Calculated properties

r²SCAN+rVV10 gives the (01-18) surface of BiIrSe2 [R-3m] a surface energy σ of 0.7 J/m2. r²SCAN+rVV10 predicts that InSnTe [R-3m] has a bulk modulus B0 of 27 GPa. r²SCAN predicts that LaAgAl5 [P4/mmm] has an E_f of -0.2 eV/atom. r²SCAN gives Ca3TiOS4 [Pca2_1] a magnetization M of 0.0 Bohr magnetons per atom. r²SCAN gives Hf2Ag3 [P4/nmm] a nearest-neighbour spacing d(Ag–Ag) of 2.84 Å and a nearest-neighbour bond length d(Hf–Ag) of 2.89 Å. r²SCAN predicts that Cr6CN3 [P1] has a stiffness coefficient c11 of 356 GPa, a stiffness coefficient c12 of 95.6 GPa, a stiffness coefficient c13 of 67.3 GPa, a stiffness coefficient c22 of 333 GPa, a stiffness coefficient c23 of 80.5 GPa and a stiffness coefficient c33 of 300 GPa. r²SCAN+U+rVV10 predicts that Mn3Fe4V6O24 [P-1] has a magnetization M of 0.0 Bohr magnetons per atom. r²SCAN gives Pt2HfAl [P6_3/mmc] a 5d orbital population per Hf atom (occupied states) of 2.8, a centroid of the occupied Hf 5d PDOS (EF = 0) of -3.00 eV, a 5d orbital population per Pt atom (occupied states) of 8.9, a centroid of the occupied Pt 5d PDOS (EF = 0) of -4.02 eV, a 3p orbital population per Al atom (occupied states) of 2.4 and a centroid of the occupied Al 3p PDOS (EF = 0) of -3.63 eV. r²SCAN predicts that Ca2Pd4CuSb3 [P-4m2] has a stiffness coefficient c11 of 120 GPa, a stiffness coefficient c12 of 55.4 GPa, a stiffness coefficient c13 of 90.4 GPa, a stiffness coefficient c33 of 132 GPa, a stiffness coefficient c44 of 14.8 GPa and a stiffness coefficient c66 of 11.6 GPa. r²SCAN+rVV10 predicts that BaBi5 [Cmmm] has a DOS(EF) (with SOC) of 0.60 per eV per atom. r²SCAN gives ZrCu2Al2 [I4/mmm] an unscreened Drude plasma energy of 5.17 eV, a lowest principal unscreened plasma frequency of 4.61 eV, an energy of the lowest plasmon mode of 15.41 eV, a solar absorptivity of the opaque material of 42 %, a visible light transmittance of a 10 nm film of 24 % and a hyperbolic bandwidth of 0.00 eV. HSE06 gives Cu3TaS3Te [R3m] a cell volume per atom of 23 A^3/atom. r²SCAN gives Nb5Sb4 [I4/m] an unscreened Drude plasma energy of 2.72 eV, a lowest principal unscreened plasma frequency of 2.59 eV, an energy of the lowest plasmon mode of 18.82 eV, a solar absorptivity of the opaque material of 47 %, a visible light transmittance of a 10 nm film of 25 % and a hyperbolic bandwidth of 0.00 eV. HSE06 gives Sr3SnS4 [Pmmm] a theoretical min. direct gap of 2.20 eV, a bandgap calculated with spin–orbit coupling (SOC) of 1.93 eV and a theoretical SOC-corrected minimum direct gap of 2.05 eV. rVV10 gives Na2SO3 [P-3] a length of lattice vector a of 5.479 Å and a c lattice constant of 6.089 Å. Measurements on it find a = 5.459, c = 6.165 Å. LDA gives Sr2Ir [Fm-3m] an elastic constant C44 of 11.09 GPa, a Poisson's ratio (Hill) of 0.325, a polycrystalline P-wave velocity of 3.236 km s⁻¹, a S-wave velocity of the polycrystalline material of 1.649 km s⁻¹ and a Debye temperature ΘD from the average sound velocity of 178.8 K. r²SCAN gives SrGa2P2 [P6_3/mmc] (for T = 600 K) a phonon frequency at which cumulative κ_lat reaches 50% of the total of 72 cm-1 and a phonon frequency at which cumulative κ_lat reaches 90% of the total of 138 cm-1. HSE06 gives a complex of a vacancy on the zinc sublattice and a silver atom occupying a zinc lattice site (VZn–AgZn) in wurtzite ZnO a charge-state transition level (-3/-2) referenced to the VBM of 2.36 eV and a charge-state transition level (-3/-2) under the CBM of 0.18 eV. r²SCAN gives BaMgZn4Al2 [R-3m] a N_5d(EF) of Ba in states/(eV·Ba atom) of 0.74, a N_3d(EF) of Zn in states/(eV·Zn atom) of 0.009 and a N_3p(EF) of Al in states/(eV·Al atom) of 0.34. r²SCAN+U predicts that Sr3V(BO3)3 [R-3] (at 300 K) has a lattice thermal conductivity along the a axis within a single 100 nm grain of 1.6 W m-1 K-1, a lattice thermal conductivity along the b axis within a single 100 nm grain of 1.6 W m-1 K-1 and a c-axis lattice thermal conductivity of a single 100 nm grain of 2.4 W m-1 K-1. r²SCAN gives TiCo4Al5 [P4/mmm] a d ln μ/d ln V of the magnetic moment μ of 8.18 and a bulk modulus of elasticity of 150 GPa. r²SCAN predicts that La2Cu2AsO2Te [P4mm] has a ratio of absorption cross-section to particle volume for a small sphere suspended in water at wavelengths of 400 to 700 nm of 2.7 μm²/μm³ and a ratio of absorption cross-section to particle volume for a small sphere suspended in water at wavelengths of 700 to 1350 nm of 12 μm²/μm³. r²SCAN+rVV10 gives Ge-As-Te-Se glass (30 at.% As, 22 at.% Te and 14 at.% Se, balance Ge) (remark: a learned potential made the glass; its conductivities tend to be high) a glass-limit thermal conductivity at 300 K from Cahill's formula of 0.34 W m-1 K-1, a Cahill–Pohl κ_min(T → ∞) of 0.35 W m-1 K-1, a longitudinal wave velocity of 2.74 km s⁻¹ and a transverse sound velocity of 1.54 km s⁻¹. r²SCAN+rVV10 gives boron silicon yttrium oxide glass (B0.58Si0.24Y0.18O1.62) (remark: a learned potential made the glass) an optical dielectric constant of 2.57 and a total static dielectric constant of 6.28.